First-principles data

SrMg4Ge2 in P42/mnm was studied in r2SCAN, where its formation energy per atom equals -0.4 eV per atom.
Within r2SCAN+rVV10, orthorhombic ZrNiTe2 in Cmce is found to have a formation energy per atom of -0.8 eV per atom.
hexagonal SnAlLu in P-6m2 was studied in LDA, where its formation energy per atom equals -0.4 eV per atom.
orthorhombic ZnSrO2 in Cmcm was studied in BEEF-vdW, where its formation energy per atom equals -2.2 eV per atom.
monoclinic Zn4Cu4ScYSr2 in C2/m was studied in r2SCAN, where its formation energy per atom equals -0.2 eV per atom.
hexagonal In2CoSc3Y3 in P-62m was studied in r2SCAN, where its formation energy per atom equals -0.4 eV per atom.
trigonal InBiTe in P3m1 was studied in r2SCAN+rVV10, where its formation energy per atom equals -0.3 eV per atom.
rhombohedral Mg5Li3GeSb3 in R3m was studied in r2SCAN, where its formation energy per atom equals -0.6 eV per atom.
orthorhombic MoSnGe2 in Pmc2_1 was studied in PBEsol, where its formation energy per atom equals 0.3 eV per atom.
Within r2SCAN, monoclinic Pd4Sr3Si2 in C2/m is found to have a formation energy per atom of -0.7 eV per atom.
Within r2SCAN, hexagonal In3Ti3Sc in P6_3/m is found to have a formation energy per atom of -0.3 eV per atom.
hexagonal AuLiC2 in P-6m2 was studied in r2SCAN, where its formation energy per atom equals 0.2 eV per atom.
rhombohedral SnRbP in R3m was studied in PBEsol+D3, where its formation energy per atom equals -0.4 eV per atom.
orthorhombic BeMg2O3 in Pmn2_1 was studied in r2SCAN, where its formation energy per atom equals -2.9 eV per atom.
Within r2SCAN+SOC, tetragonal Al4Ga2AuLa in P4/mmm is found to have a formation energy per atom of -0.6 eV per atom.
Within PBE0, C40 CrSi2 is found to have a formation energy per atom of -0.1 eV per atom. When CrSi2 (P6222) is measured, the formation enthalpy is -23.1 kcal/mol (298 K).
Within PBEsol, orthorhombic BiMg2PO6 in Cmcm is found to have a formation energy per atom of -2.4 eV per atom.
monoclinic CrPTe3 in C2/m was studied in r2SCAN (remark: doubtful: it includes the strain energy of another functional's geometry), where its formation energy per atom equals -0.1 eV per atom.
Within r2SCAN, orthorhombic CuLa2Si3 in Imm2 is found to have a formation energy per atom of -0.8 eV per atom.
hexagonal AlNiMo in P-6m2 was studied in LDA, where its formation energy per atom equals -0.1 eV per atom.
hexagonal InTi4AsN2 in P-6m2 was studied in r2SCAN, where its formation energy per atom equals -1.3 eV per atom.
Within r2SCAN, trigonal BiSnIn4Au4 in P3m1 (superlattice period 1 + 1) is found to have a formation energy per atom of -0.1 eV per atom.
Within PBEsol+SOC, cubic AuRh2Ge in Fm-3m is found to have a formation energy per atom of -0.2 eV per atom.
Ca3MgC6 in Pm was studied in HSE06, where its formation energy per atom equals -0.1 eV per atom.
trigonal Y2LaSr2Se4I2 in P3m1 was studied in r2SCAN+rVV10, where its formation energy per atom equals -2.1 eV per atom.
Within HSE06, monoclinic Ti2In2O7 in C2/m is found to have a formation energy per atom of -2.5 eV per atom.
trigonal Cu2PtCo3 in P-3m1 was studied in r2SCAN, where its formation energy per atom equals 0.0 eV per atom.
Within LDA, Hf2WN3 in I4/mmm is found to have a formation energy per atom of -1.6 eV per atom.
Within HSE06+D3, hexagonal GaK3Cs3Sb3 in P6_3/mmc is found to have a formation energy per atom of -0.5 eV per atom.
Within r2SCAN, tetragonal Ti2SiP3 in P-4m2 is found to have a formation energy per atom of -0.8 eV per atom.
Within r2SCAN, orthorhombic PtMg3O5 in Pmn2_1 (NM calculation) is found to have a formation energy per atom of -2.1 eV per atom.
Within SOGGA, orthorhombic Pd5V in Cmmm is found to have a formation energy per atom of -0.2 eV per atom.